First-principles data

According to r2SCAN+U shifted to the HSE06 gap, Li2Fe3(P2O7)2 (P21/c) has a refractive index at long wavelengths of 1.68, an electronic permittivity of 2.82, a refractive index at 589 nm of 1.69, a birefringence at long wavelengths of 0.015, a birefringence at 589 nm of 0.016 and a Abbe number of 59.

At the r2SCAN+rVV10 shifted to the HSE06 gap level, C11H10CrO3 (#11) shows a refractive index at long wavelengths of 1.87, an electronic permittivity of 3.51, a refractive index at 589 nm of 1.94, a birefringence at long wavelengths of 0.058, a birefringence at 589 nm of 0.095 and a Abbe number of 18.

According to r2SCAN shifted to the HSE06 gap, KCa2(HPO4)(H2PO4)3·2H2O (#1) has a refractive index at long wavelengths of 1.54, an electronic permittivity of 2.37, a refractive index at 589 nm of 1.55, a birefringence at long wavelengths of 0.027, a birefringence at 589 nm of 0.028 and a Abbe number of 84. Measurements on H7KCa2(PO4)4(H2O)2 (phase not stated) find a refractive index of 1.53 (at 589 nm, middle principal value).

According to r2SCAN shifted to the HSE06 gap+SOC, AgAsSe2 (#156) has a refractive index at long wavelengths of 3.84, an electronic permittivity of 14.8, a refractive index at 589 nm of 3.40, a birefringence at long wavelengths of 0.909, a birefringence at 589 nm of 0.300 and an onset of direct absorption at 1 per μm of 0.51 eV.

According to r2SCAN shifted to the HSE06 gap, RbAg5S3 (rubidium silver sulfide) (#190) has a refractive index at long wavelengths of 2.51, an electronic permittivity of 6.31, a refractive index at 589 nm of 2.90, a birefringence at long wavelengths of 0.084, a birefringence at 589 nm of 0.027 and an onset of direct absorption at 1 per μm of 2.02 eV.

At the r2SCAN shifted to the HSE06 gap level, Ca4N2S (Cmcm) shows a refractive index at long wavelengths of 2.33, an electronic permittivity of 5.41, a refractive index at 589 nm of 2.61, a birefringence at long wavelengths of 0.070, a birefringence at 589 nm of 0.177 and an onset of direct absorption at 1 per μm of 2.12 eV.

According to r2SCAN shifted to the HSE06 gap, TmAc2ScS6 (thulium actinium scandium sulfide) (#14) has a refractive index at long wavelengths of 2.44, an electronic permittivity of 5.96, a refractive index at 589 nm of 2.58, a birefringence at long wavelengths of 0.025, a birefringence at 589 nm of 0.033 and a Abbe number of 13.

At the r2SCAN+rVV10 shifted to the HSE06 gap level, TaMoS4 (tantalum molybdenum sulfide) (#35) shows a refractive index at long wavelengths of 4.86, an electronic permittivity of 23.6, a refractive index at 589 nm of 2.93, a birefringence at long wavelengths of 1.929, a birefringence at 589 nm of 0.894 and an onset of direct absorption at 1 per μm of 0.75 eV.

According to r2SCAN shifted to the HSE06 gap, Mg2OsH4 (Cmcm) has a refractive index at long wavelengths of 2.38, an electronic permittivity of 5.68, a refractive index at 589 nm of 2.51, a birefringence at long wavelengths of 0.193, a birefringence at 589 nm of 0.264 and an onset of direct absorption at 1 per μm of 3.24 eV.

According to r2SCAN+rVV10 shifted to the HSE06 gap, Tl3La3US8 (thallium lanthanum uranium sulfide) (#166) has a refractive index at long wavelengths of 2.29, an electronic permittivity of 5.22, a refractive index at 589 nm of 2.38, a birefringence at long wavelengths of 0.049, a birefringence at 589 nm of 0.068 and an onset of direct absorption at 1 per μm of 2.59 eV.

At the r2SCAN+rVV10 shifted to the HSE06 gap level, C9H18S2Te (P21) shows a refractive index at long wavelengths of 1.81, an electronic permittivity of 3.28, a refractive index at 589 nm of 1.85, a birefringence at long wavelengths of 0.057, a birefringence at 589 nm of 0.064 and a Abbe number of 29.

According to r2SCAN shifted to the HSE06 gap, Ba3LaInW2O12 (R3m) has a refractive index at long wavelengths of 2.15, an electronic permittivity of 4.63, a refractive index at 589 nm of 2.21, a birefringence at long wavelengths of 0.038, a birefringence at 589 nm of 0.041 and a Abbe number of 27.

At the r2SCAN shifted to the HSE06 gap level, Ag2SnGeS4 (#40) shows a refractive index at long wavelengths of 2.73, an electronic permittivity of 7.46, a refractive index at 589 nm of 3.04, a birefringence at long wavelengths of 0.114, a birefringence at 589 nm of 0.224 and an onset of direct absorption at 1 per μm of 2.39 eV.

At the r2SCAN+rVV10 shifted to the HSE06 gap level, Na2USnSe4 (sodium uranium tin selenide) (#10) shows a refractive index at long wavelengths of 2.70, an electronic permittivity of 7.27, a refractive index at 589 nm of 3.14, a birefringence at long wavelengths of 0.388, a birefringence at 589 nm of 0.852 and an onset of direct absorption at 1 per μm of 1.82 eV.

According to r2SCAN+rVV10 shifted to the HSE06 gap, Tl2GdP2S7 (#12) has a refractive index at long wavelengths of 2.42, an electronic permittivity of 5.84, a refractive index at 589 nm of 2.54, a birefringence at long wavelengths of 0.115, a birefringence at 589 nm of 0.129 and a Abbe number of 15.

At the r2SCAN shifted to the HSE06 gap level, Ca6RuN5 (calcium ruthenium nitride) (#63) shows a refractive index at long wavelengths of 2.43, an electronic permittivity of 5.91, a refractive index at 589 nm of 2.45, a birefringence at long wavelengths of 0.149, a birefringence at 589 nm of 0.027 and an onset of direct absorption at 1 per μm of 1.50 eV.

At the r2SCAN shifted to the HSE06 gap level, Fr2RbGaF6 (francium rubidium gallium fluoride) (#225) shows a refractive index at long wavelengths of 1.53, an electronic permittivity of 2.34, a refractive index at 589 nm of 1.54, a Abbe number of 89, an onset of direct absorption at 1 per μm of 8.30 eV and a calculated onset above band gap of 0.26 eV.

At the r2SCAN+rVV10 shifted to the HSE06 gap level, C26H6F10N2 (#2) shows a refractive index at long wavelengths of 1.91, an electronic permittivity of 3.63, a refractive index at 589 nm of 2.03, a birefringence at long wavelengths of 0.851, a birefringence at 589 nm of 1.065 and an onset of direct absorption at 1 per μm of 3.53 eV.

According to r2SCAN+rVV10 shifted to the HSE06 gap, ScSeCl (Pmmn) has a refractive index at long wavelengths of 2.37, an electronic permittivity of 5.63, a refractive index at 589 nm of 2.57, a birefringence at long wavelengths of 0.336, a birefringence at 589 nm of 0.505 and an onset of direct absorption at 1 per μm of 2.78 eV.

At the r2SCAN shifted to the HSE06 gap level, La2OS2 (#62) shows a refractive index at long wavelengths of 2.33, an electronic permittivity of 5.44, a refractive index at 589 nm of 2.44, a birefringence at long wavelengths of 0.095, a birefringence at 589 nm of 0.118 and a Abbe number of 16.

At the r2SCAN shifted to the HSE06 gap level, Li4CaB10O16(OH)4 (#30) shows a refractive index at long wavelengths of 1.58, an electronic permittivity of 2.48, a refractive index at 589 nm of 1.59, a birefringence at long wavelengths of 0.029, a birefringence at 589 nm of 0.030 and a Abbe number of 88.

At the r2SCAN+rVV10 shifted to the HSE06 gap level, C5H8Cu2N4 (#33) shows a refractive index at long wavelengths of 1.81, an electronic permittivity of 3.29, a refractive index at 589 nm of 1.87, a birefringence at long wavelengths of 0.087, a birefringence at 589 nm of 0.093 and a Abbe number of 20.

At the r2SCAN shifted to the HSE06 gap level, lanthanum fluoride (LaF3) (#194) shows a refractive index at long wavelengths of 1.59, an electronic permittivity of 2.52, a refractive index at 589 nm of 1.59, a birefringence at long wavelengths of 0.006, a birefringence at 589 nm of 0.007 and a Abbe number of 100. In experiments on LaF3 (tysonite, P-3c1), the refractive index is 1.6 (single crystal).

According to r2SCAN+U shifted to the HSE06 gap, Ba2CoSbO6 (I4/mmm) has a refractive index at long wavelengths of 2.18, an electronic permittivity of 4.73, a refractive index at 589 nm of 2.31, a birefringence at long wavelengths of 0.242, a birefringence at 589 nm of 0.353 and a Abbe number of 9.1.